DFT-r2SCAN predicts that Sc2Ni2Ga (space group C2/c, no. 15) (remark: metallic, and in good metals electrons carry most of the heat) has a B/G ratio of 2.78, a longitudinal sound velocity vL of 5.44 km s⁻¹, a sound velocity vT (shear mode) of 2.68 km s⁻¹, an average elastic wave velocity vm of 3.01 km s⁻¹, a θ_Debye of 358 K and a glass limit of κ_lat of 0.96 W/mK. PET-OMAD-S (machine-learned potential) predicts that Hf3SiO8 (space group I-42m, no. 121) (on the lattice of Hf3GeO8) (remark: without LO-TO splitting) has an ω_max(Γ) of 808 cm^-1.